DFT results

We ran DFT-PBE on L12 LaPb3 (Pm-3m, cubic) and found that its unit-cell volume is 123.4 Å³, its number of formula units Z is 1 and its volume per atom is 30.84 Å³.

We ran PET-OMAD-S (machine-learned potential) on HfTiV2Ge2 (I4mm, tetragonal) and found that its unit-cell volume is 185.1 Å³ and its number of formula units Z is 2.

When zinc-blende ZnO is calculated with PET-MAD-S 1.6+D3(BJ) (machine-learned potential), the unit-cell volume (Z = 4) is 93.37 Å³ and the volume per atom is 11.67 Å³.

When CsAlTe2 (C2/c, monoclinic) is calculated with DFT-PBEsol, the unit-cell volume (16 atoms) is 633.7 Å³.

We ran DFT-r2SCAN on SrTiNi2Zn (Amm2, orthorhombic) and found that its unit-cell volume (10 atoms) is 183.7 Å³.

When Li10PNCl4 (Pm, monoclinic) is calculated with DFT-PBE, the unit-cell volume (Z = 1) is 260.0 Å³ and the volume per atom is 16.25 Å³.

We ran DFT-r2SCAN on Ga3AlNAs3 (Pmm2, orthorhombic) and found that its unit-cell volume (Z = 1) is 152.7 Å³ and its volume per atom is 19.09 Å³.

When MgS (P63mc) is calculated with DFT-PBEsol, the unit-cell volume is 901.1 Å³, the number of atoms in the cell is 40 and the volume per atom is 22.53 Å³.

When Rb2CoO3 (Cmce) is calculated with DFT-r2SCAN, the unit-cell volume (48 atoms) is 907.7 Å³.

We ran DFT (LDA) on TiTaS3Se (P3m1, trigonal) and found that its unit-cell volume is 110.1 Å³ and its number of atoms in the cell is 6.

When NaTi2BiO6 (R3) is calculated with DFT-r2SCAN, the unit-cell volume (hexagonal axes, 30 atoms) is 352.5 Å³ and the volume per atom is 11.75 Å³.

When CaTl2SiSe4 (I-42m, tetragonal) is calculated with r2SCAN+rVV10, the unit-cell volume is 440.1 Å³ and the number of formula units Z is 2.

When WSiC2 (P3m1) is calculated with DFT-r2SCAN, the unit-cell volume is 91.90 Å³ and the number of atoms in the cell is 8.

When CaTiF6 (calcium fluorotitanate) (Fm-3m, cubic) is calculated with DFT-r2SCAN, the unit-cell volume (Z = 4) is 559.7 Å³ and the volume per atom is 17.49 Å³.

We ran DFT-PBEsol on CdZnO2 (P3m1) and found that its unit-cell volume is 55.77 Å³ and its number of formula units Z is 1.

When Ga3AlP2N2 (Pm) is calculated with DFT-HSE06, the unit-cell volume is 122.0 Å³ and the number of formula units Z is 1.

We ran DFT-r2SCAN on SrRuRh2Ga4 (R-3m, rhombohedral) and found that its unit-cell volume (hexagonal axes, Z = 3) is 425.8 Å³.

We ran DFT-HSE06 on Cd4HgS4Se (R3m, rhombohedral) and found that its unit-cell volume (hexagonal axes, 30 atoms) is 787.6 Å³.

We ran r2SCAN+D3(BJ) on Mg2Al2Se5 (P-3m1, trigonal) and found that its unit-cell volume (Z = 1) is 206.9 Å³ and its volume per atom is 22.99 Å³.

We ran DFT-r2SCAN on Sr3C3H2 (Cmcm) and found that its unit-cell volume is 587.5 Å³ and its number of formula units Z is 4.

We ran r2SCAN+D3 on I2O5 (P-1) and found that its unit-cell volume (Z = 2) is 224.4 Å³.

We ran DFT-r2SCAN on In3BiSb4O12 (P1, triclinic) and found that its unit-cell volume (20 atoms) is 358.2 Å³ and its volume per atom is 17.91 Å³.

We ran DFT-PBEsol on LuVS4 (I4_1/amd, tetragonal) and found that its unit-cell volume (Z = 4) is 537.2 Å³.

We ran DFT-PBE on MgSnF4 (P63mc) and found that its unit-cell volume (12 atoms) is 264.2 Å³ and its volume per atom is 22.02 Å³.

When MgHfGa2 (P4/mmm, tetragonal) is calculated with LAK, the unit-cell volume is 71.94 Å³ and the number of formula units Z is 1.

We ran DFT-PBEsol on NbWGe2Si2 (C2/m) and found that its unit-cell volume (Z = 2) is 175.8 Å³ and its volume per atom is 14.65 Å³.

When BiTaO4 (bismuth orthotantalate) (P-1, triclinic) is calculated with DFT-HSE06, the unit-cell volume (Z = 4) is 328.3 Å³ and the volume per atom is 13.68 Å³.

When CoIrPt4Al8 (C2/m, monoclinic) is calculated with DFT-r2SCAN, the unit-cell volume is 416.3 Å³ and the number of formula units Z is 2.

We ran DFT-PBE on Er2Fe8Co13B6 (Fm-3m) and found that its unit-cell volume is 1231 Å³ and its number of atoms in the cell is 116.

When NaHF2 (sodium acid fluoride) (Pnnm, orthorhombic) is calculated with DFT-r2SCAN, the unit-cell volume (Z = 2) is 87.05 Å³.

When Al4NP2Bi (P-4m2) is calculated with LAK, the unit-cell volume is 159.9 Å³ and the number of atoms in the cell is 8.

When Au4Ni3 (I4/mmm) is calculated with DFT-PBEsol, the unit-cell volume is 198.3 Å³ and the number of formula units Z is 2.